DFT results

crystal  symmetry  theory  result
TmCrB4  Pbam  r²SCAN  nearest neighbours (B–B) 1.72 Å; nearest neighbours (Cr–B) 2.26 Å; nearest neighbours (Tm–B) 2.59 Å
InNbO3  R-3  r2SCAN+rVV10  nearest neighbours (Nb–O) 1.91 Å; nearest neighbours (In–O) 2.43 Å